formula  symmetry  system  functional  remark  result
cubic Sr3SbBr3  Pm-3m, #221  -  BLYP  -  calculated band gap 1.58 eV
FeAs2  Pnnm  electrons  r²SCAN+SOC  The undoped crystal's own electrons and holes change the coefficient by 10 μV/K or more up to 10¹⁹ per cm³ at 600 K and up to 10²⁰ at 900 K, and the second set's often at heavier doping and lower temperature too. Those values hang on the gap, and on giving electrons and holes the same relaxation time. r2SCAN usually makes a gap too narrow. HSE06 gives these bands a gap of 1.29 eV  highest power factor over relaxation time (300 K) 12 ×10¹⁰ W/(m K² s); highest power factor over relaxation time (600 K) 34 ×10¹⁰ W/(m K² s); highest power factor over relaxation time (900 K) 58 ×10¹⁰ W/(m K² s)
monoclinic BiMnSe2I  C2/m, #12  -  r²SCAN+rVV10  -  band centre from the valence band top (filled shells, Se 4p) -2.65 eV; electrons per atom (filled shells, I 5p) 5.5; band centre from the valence band top (filled shells, I 5p) -2.41 eV
Tl2SnZn2Te4  C2/m  -  optB88-vdW  doubtful: it includes the strain energy of another functional's geometry  formation energy -0.33 eV/atom
Sc4GaCSb  Cmcm  -  r2SCAN  -  electrons per atom (filled shells, C 2p) 3.5; band centre from the Fermi level (filled shells, C 2p) -2.94 eV; electrons per atom (filled shells, Sb 5s) 1.6; band centre from the Fermi level (filled shells, Sb 5s) -10.06 eV; electrons per atom (filled shells, Sb 5p) 4.0; band centre from the Fermi level (filled shells, Sb 5p) -3.27 eV
B2 IrAl  Pm-3m, #221  +1.5% uniaxial deformation along [001], cell otherwise fixed  OFR2  -  calculated band gap 0.00 eV
Na2CaP2O7  P-1  holes  r²SCAN+SOC  The holes are so heavy that they may hop rather than move in bands, which the calculation assumes  Seebeck coefficient at 300 K (doping 1e+18 per cm³) 824 μV/K; Seebeck coefficient at 300 K (doping 1e+19 per cm³) 626 μV/K; Seebeck coefficient at 300 K (doping 1e+20 per cm³) 427 μV/K; Seebeck coefficient at 300 K (doping 1e+21 per cm³) 227 μV/K
WC-type HfS  -  -  r2SCAN  -  field gradient Vzz (Hf) 5.31 ×10²¹ V/m²; field gradient's asymmetry (Hf) 0.00; quadrupole coupling size (Hf) 433 MHz; highest NQR line (Hf) 92.8 MHz; field gradient Vzz (S) 1.58 ×10²¹ V/m²; field gradient's asymmetry (S) 0.00